With DFT (r2SCAN), we obtain for Li substituting for Ni in RuPtNi2Si8 (space group P-1) (on 1 of 6 sublattice sites) a substitution energy of 2.55 eV.

Calculations on (H3O)Nd(SO4)2 (space group P21/c) with r²SCAN+rVV10 (remark: 4f levels left out) yield an energy above hull of 7 meV/atom and a density of 3.71 g/cm³.

With HSE12+SOC, we obtain for hexagonal actinium sesquioxide (space group P-3m1) (at 8 GPa) a calculated band gap of 5.52 eV.

Calculations on AgZn2InTe4 (space group I-42m) with hybrid DFT (HSE06) yield a calculated band gap of 1.53 eV.

With DFT (r2SCAN), we obtain for MoNi2B4 (space group Immm) a states at the Fermi level per eV per atom of its element (Mo 4d) of 0.75, a states at the Fermi level per eV per atom of its element (Ni 3d) of 0.68 and a states at the Fermi level per eV per atom of its element (B 2p) of 0.16.

Calculations on Br migration by the interstitial mechanism in Al2O3 (space group R-3c) (corundum, charge +1) with DFT (r2SCAN) yield a migration barrier (in all three dimensions) of 1.52 eV.

Calculations on TlGeI3 (space group Pnma) with r²SCAN+rVV10 and r²SCAN yield an electron Frohlich coupling of 2.21, an electron polaron binding of 31 meV, an electron polaron mass of 0.57 m_e, a hole Frohlich coupling of 2.85, a hole polaron binding of 41 meV and a hole polaron mass of 1.1 m_e.

With DFT (r2SCAN), we obtain for AgCuGeSe3 (space group Cc) a volume of 23.5 Å³ per atom.

With r²SCAN's bands fitted to HSE06's (with spin-orbit coupling), we obtain for γ′-gallium monoselenide (space group R-3m) (temperature: 900, bands: hse06, carriers: holes, doping: 19) a band gap of the bands used, in HSE06 with spin-orbit coupling of 2.11 eV.

Calculations on amorphous Ge–Si–Sb–Te (20 at.% Ge, 20 at.% Si, 29 at.% Sb and 31 at.% Te) with r²SCAN+rVV10 (remark: a learned potential made the glass) yield a harmonic heat capacity (100 K) of 0.181 J/(g K), a harmonic heat capacity (150 K) of 0.213 J/(g K), a harmonic heat capacity (200 K) of 0.231 J/(g K), a harmonic heat capacity (250 K) of 0.240 J/(g K), a harmonic heat capacity (300 K) of 0.247 J/(g K) and a harmonic heat capacity (400 K) of 0.253 J/(g K).

With DFT (r2SCAN), we obtain for Sc2Ni2Zn (space group C2/c) a unscreened plasma energy of free electrons of 3.24 eV, a least unscreened plasma energy over polarisations of 2.61 eV, a lowest plasmon of 13.48 eV, a plasmonic quality −ε1/ε2 at 633 nm of 0.14, a sunlight absorbed by an opaque piece of 39 % and a daylight through a 10 nm film of 25 %.

Calculations on K3NiOs2O9 (space group P-3m1) with r²SCAN+U yield a sizes of spin moments (with spin-orbit coupling, Ni) of 1.75 μB and a sizes of spin moments (with spin-orbit coupling, Os) of 0.23 μB.

Calculations on ordered BeS0.5Se0.5 (space group P-4m2) (ε_[110] = -1.6%, uniaxial) with HSE06+BSE yield a refractive index at 589 nm with excitons of 2.558.

With r²SCAN with spin–orbit coupling, we obtain for HgSnSe (space group P3m1) (remark: The undoped crystal's own electrons and holes change the coefficient by 10 μV/K or more up to 10²⁰ per cm³ at 300 K, up to 10²¹ at 600 K and up to 10²¹ at 900 K, and the second set's often at heavier doping and lower temperature too. Those values, of which some even have their sign reversed, hang on the overlap, and on giving electrons and holes the same relaxation time. r2SCAN can close a real gap. HSE06 gives these bands no gap) a undoped conductivity over relaxation time (a, 300 K) of 50 ×10¹⁸ per Ω m s, a undoped conductivity over relaxation time (a, 600 K) of 57 ×10¹⁸ per Ω m s, a undoped conductivity over relaxation time (a, 900 K) of 67 ×10¹⁸ per Ω m s, a undoped conductivity over relaxation time (c, 300 K) of 66 ×10¹⁸ per Ω m s, a undoped conductivity over relaxation time (c, 600 K) of 75 ×10¹⁸ per Ω m s and a undoped conductivity over relaxation time (c, 900 K) of 87 ×10¹⁸ per Ω m s.

With r²SCAN+rVV10 with HSE06 band edges, we obtain for the Rb2SnCl6(110)/ZnSe(110) heterojunction a valence offset (film less substrate) of -2.50 eV and a conduction offset (film less substrate) of -1.07 eV.

Calculations on Nb2VMo8 (space group P1) with DFT (r2SCAN) yield a plasma frequency of 6.68 eV, a rms Fermi velocity of 7.33 ×10⁵ m/s, a resistivity times mean free path of 8.57 ×10⁻¹⁶ Ω m², a lowest plasma frequency of 6.19 eV, a highest plasma frequency of 7.20 eV and a resistivity times mean free path along best axis of 7.27 ×10⁻¹⁶ Ω m².